- Mg2Pt3Al (space group P-3m1): DFT-r2SCAN avg. Bader vol. (Mg) 4.9 Å3, avg. Bader vol. (Pt) 24.9 Å3, avg. Bader vol. (Al) 5.5 Å3
- PdPt4Zn (space group P-1): DFT-r2SCAN avg. Bader vol. (Pd) 14.0 Å3, avg. Bader vol. (Pt) 16.4 Å3, avg. Bader vol. (Zn) 10.1 Å3
- FePt8Cu2 (space group C2/m): DFT-r2SCAN avg. Bader vol. (Fe) 9.4 Å3, avg. Bader vol. (Pt) 16.1 Å3, avg. Bader vol. (Cu) 10.3 Å3
- LaPd6Ge4 (space group P-6m2): DFT-r2SCAN avg. Bader vol. (La) 20.7 Å3, avg. Bader vol. (Pd) 17.4 Å3, avg. Bader vol. (Ge) 15.0 Å3
- Ba4GeP4 (space group P-43n): r2SCAN+rVV10 avg. Bader vol. (Ba) 29.1 Å3, avg. Bader vol. (Ge) 15.4 Å3, avg. Bader vol. (P) 37.3 Å3
- Sr(N3)2 (space group Fddd): DFT-r2SCAN avg. Bader vol. (Sr) 17.4 Å3, avg. Bader vol. (N) 14.5 Å3
- CaLa5P6 (space group C2/m): r2SCAN+rVV10 avg. Bader vol. (Ca) 14.5 Å3, avg. Bader vol. (La) 22.2 Å3, avg. Bader vol. (P) 33.7 Å3
- CeBiNSe2 (space group P4/nmm): r2SCAN+rVV10 avg. Bader vol. (Ce) 18.2 Å3, avg. Bader vol. (Bi) 24.1 Å3, avg. Bader vol. (N) 12.6 Å3, avg. Bader vol. (Se) 32.2 Å3
- HfAuZn (space group P6_3/mmc): DFT-r2SCAN avg. Bader vol. (Hf) 14.5 Å3, avg. Bader vol. (Au) 23.5 Å3, avg. Bader vol. (Zn) 13.8 Å3
- BiGaTe3 (space group P21/m): r2SCAN+rVV10 avg. Bader vol. (Bi) 28.9 Å3, avg. Bader vol. (Ga) 18.0 Å3, avg. Bader vol. (Te) 44.9 Å3
- Sb3Te2Se2 (space group C2/m): r2SCAN+rVV10 avg. Bader vol. (Sb) 25.2 Å3, avg. Bader vol. (Te) 39.2 Å3, avg. Bader vol. (Se) 29.9 Å3
- P2Te (space group C2/m): r2SCAN+rVV10 avg. Bader vol. (P) 19.8 Å3, avg. Bader vol. (Te) 32.0 Å3
- Li2Mg6Pd (space group P-3m1): DFT-r2SCAN avg. Bader vol. (Li) 3.9 Å3, avg. Bader vol. (Pd) 54.5 Å3
- SrCrTeO6 (space group P-31c): DFT-r2SCAN avg. Bader vol. (Sr) 17.7 Å3, avg. Bader vol. (Cr) 6.8 Å3, avg. Bader vol. (Te) 8.7 Å3, avg. Bader vol. (O) 14.9 Å3
- Sb8Se3S9 (space group P-1): r2SCAN+rVV10 avg. Bader vol. (Sb) 22.4 Å3, avg. Bader vol. (Se) 29.4 Å3, avg. Bader vol. (S) 26.7 Å3
- BaAg3F12 (space group R-3c): DFT-r2SCAN avg. Bader vol. (Ag) 14.6 Å3, avg. Bader vol. (Ba) 22.7 Å3, avg. Bader vol. (F) 13.8 Å3
- Sm5Ir2 (space group C2/c): DFT-r2SCAN avg. Bader vol. (Sm) 24.4 Å3, avg. Bader vol. (Ir) 35.7 Å3
- Ag3NpI8 (space group R-3m): r2SCAN+rVV10 avg. Bader vol. (Ag) 20.2 Å3, avg. Bader vol. (Np) 21.2 Å3, avg. Bader vol. (I) 42.9 Å3
- KSrCuI4 (space group P2_1/m): r2SCAN+rVV10 avg. Bader vol. (K) 23.2 Å3, avg. Bader vol. (Sr) 20.9 Å3, avg. Bader vol. (Cu) 16.1 Å3, avg. Bader vol. (I) 49.6 Å3
- YRh4Zn3 (space group P4/mmm): DFT-r2SCAN avg. Bader vol. (Y) 12.6 Å3, avg. Bader vol. (Rh) 17.8 Å3, avg. Bader vol. (Zn) 11.6 Å3
- Mn2F7 (space group C2/c): r2SCAN+U+rVV10 avg. Bader vol. (Mn) 7.0 Å3, avg. Bader vol. (F) 14.0 Å3
- Y2OCl2 (space group C2/m): r2SCAN+rVV10 avg. Bader vol. (Y) 20.1 Å3, avg. Bader vol. (O) 13.8 Å3, avg. Bader vol. (Cl) 30.9 Å3
- FrHBrCl (space group Pm): r2SCAN+rVV10 avg. Bader vol. (Fr) 43.6 Å3, avg. Bader vol. (H) 3.3 Å3, avg. Bader vol. (Br) 44.0 Å3, avg. Bader vol. (Cl) 35.8 Å3
- Na2FeF6 (space group I4/mmm): r2SCAN+U avg. Bader vol. (Na) 9.3 Å3, avg. Bader vol. (Fe) 6.1 Å3, avg. Bader vol. (F) 14.4 Å3
- Mg3MnSe4 (space group P2/c): DFT-r2SCAN avg. Bader vol. (Mg) 6.1 Å3, avg. Bader vol. (Mn) 12.5 Å3, avg. Bader vol. (Se) 33.2 Å3
- BiS (space group P-3m1): r2SCAN+rVV10 avg. Bader vol. (Bi) 26.7 Å3, avg. Bader vol. (S) 28.5 Å3
- Nb2RuAu (space group P4/mmm): DFT-r2SCAN avg. Bader vol. (Nb) 13.9 Å3, avg. Bader vol. (Ru) 17.6 Å3, avg. Bader vol. (Au) 19.9 Å3
- Ce3AlCrS7 (space group P6_3): DFT-r2SCAN avg. Bader vol. (Ce) 20.2 Å3, avg. Bader vol. (Al) 4.9 Å3, avg. Bader vol. (Cr) 10.6 Å3, avg. Bader vol. (S) 27.7 Å3
- Y2NbPt3Si4 (space group P-4m2): DFT-r2SCAN avg. Bader vol. (Y) 15.1 Å3, avg. Bader vol. (Nb) 15.8 Å3, avg. Bader vol. (Pt) 25.2 Å3, avg. Bader vol. (Si) 13.8 Å3
- RaLa2Cr2TiO9 (space group Cmmm): r2SCAN+U avg. Bader vol. (Ra) 22.1 Å3, avg. Bader vol. (La) 17.7 Å3, avg. Bader vol. (Cr) 7.3 Å3, avg. Bader vol. (Ti) 6.7 Å3, avg. Bader vol. (O) 11.6 Å3
- La2NiGa2 (space group C2/m): DFT-r2SCAN avg. Bader vol. (La) 24.8 Å3, avg. Bader vol. (Ni) 19.6 Å3, avg. Bader vol. (Ga) 25.4 Å3
- CaNiIn4 (space group Cmcm): DFT-r2SCAN avg. Bader vol. (Ca) 15.0 Å3, avg. Bader vol. (Ni) 17.2 Å3, avg. Bader vol. (In) 25.5 Å3